First-principles data

[r2SCAN+rVV10] RbCa2Ta3O10 [P4/mmm]: total spin moment = 0.00 μB per formula unit
[DFT-r2SCAN] Li2Sc3AsS4 [R-3m]: magnetic moment per formula unit = 0.00 μB